First-principles data

C7H2Cl3N (P21/c, monoclinic) / r2SCAN+SOC / valence-band spin splitting Δv 0.00 meV / coefficient α of the SOC-induced valence-band spin splitting 0.00 eV Å / conduction-band spin splitting 0.00 meV / spin-splitting strength α in the conduction band 0.00 eV Å
Y4HfP5 (I4/mmm, tetragonal) / r2SCAN / imaginary dielectric function ε2 (interband only) at 0.5 eV 2.4 / imaginary dielectric function ε2 (interband only) at 0.75 eV 1.4 / imaginary dielectric function ε2 (interband only) at 1 eV 1.8 / imaginary dielectric function ε2 (interband only) at 1.25 eV 4.8 / imaginary dielectric function ε2 (interband only) at 1.5 eV 8.0 / imaginary dielectric function ε2 (interband only) at 2 eV 10
Mn2Sb2O7 (Fd-3m) / r2SCAN / largest site-resolved magnetic moment 4.28 Bohr magnetons / saturation magnetization 0.00 T / min(E_non-FM) − EFM -11 meV per magnetic atom
RbNaTiO3 (C2/c), at 600 K / r2SCAN / lattice contribution to the thermal conductivity 2.3 W m-1 K-1 / isotopically pure lattice thermal conductivity 2.3 W m-1 K-1 / lattice thermal conductivity κL for 100 nm grains 2.2 W m-1 K-1 / phonon thermal diffusivity 0.90 mm²/s / ρc_v 2.61 MJ/(m³ K) / Cv-weighted anharmonic phonon linewidth as % of frequency 6.2
Cr4AlC3 (P63/mmc, hexagonal) / r2SCAN / formation energy from the elements -0.02 eV atom⁻¹
Cu2HgSiTeS3 (Cm, monoclinic) / r2SCAN / cell volume per atom 21.3 A^3/atom
Sr2YAsO6 (R-3, rhombohedral) / r2SCAN / average QTAIM charge of Sr 1.62 e / average QTAIM charge of Y 2.19 e / average QTAIM charge of As 2.89 e / average QTAIM charge of O -1.39 e
Sr3Mn2PuO9 (P-3m1, trigonal) / r2SCAN+U / average QTAIM charge of Sr 1.63 e / average QTAIM charge of Mn 1.99 e / average QTAIM charge of Pu 2.42 e / average QTAIM charge of O -1.25 e